GdAuAl4Ge2 [R-3m, no. 166] by r2SCAN meta-GGA -> magnitude of CQ(Ge) 15.3 MHz, Ge NQR frequency ν_NQR (highest line) 2.55 MHz
vacancy-ordered double perovskite cesium hexachloroplatinate [Fm-3m, no. 225] by r2SCAN+rVV10 -> electric field gradient Vzz at Cs 0.00 ×10²¹ V/m², electric field gradient Vzz at Pt 0.00 ×10²¹ V/m², electric field gradient Vzz at Cl 27.3 ×10²¹ V/m², EFG asymmetry parameter η at the Cl site 0.00, magnitude of CQ(Cl) 53.9 MHz, Cl NQR frequency ν_NQR (highest line) 26.9 MHz
HfZr4TiSi4 [P4/m], (201) surface, ending in 2 Si over 2 Zr by r2SCAN meta-GGA -> atom-projected moment m of the Ti atoms closest to the surface 1.18 μB
BaB2S4 [Cc], at 300 K by r2SCAN meta-GGA -> cubic force at classical thermal amplitudes (% of harmonic) 14, percent of heat-carrying phonon scattering due to four-phonon processes 14, percentage of lattice thermal conductivity from wave-like tunnelling 9
MgZn5S5Se [P3m1, no. 156], neutral Se on the S site (site 5 of 5), 48-atom cell, from the pure elements by r2SCAN meta-GGA -> defect formation enthalpy ΔHf 0.32 eV
In2Se2S [C2/m, no. 12] by r2SCAN with spin–orbit coupling -> spin splitting ΔEVB 0.00 meV, valence-band linear Rashba/Dresselhaus spin-splitting coefficient 0.00 eV Å, spin-orbit-induced spin splitting in the conduction band 0.00 meV, SOC-induced spin-splitting parameter α (conduction band) 0.00 eV Å
CaAg2Te2 [P-3m1] by r2SCAN+rVV10 -> distance to the convex hull 23 meV atom⁻¹, cohesive energy 3.51 eV/atom, volumetric mass density 6.28 g/cm³, formation energy with SOC -0.788 eV/atom
Pmc21 AlInN2(010) [wurtzite (10-10)] on R-3m NaInS2(10-14) by r2SCAN+rVV10 with HSE06 band edges -> valence band lineup (AlInN2 measured from NaInS2) 0.32 eV, conduction band lineup (AlInN2 measured from NaInS2) 0.03 eV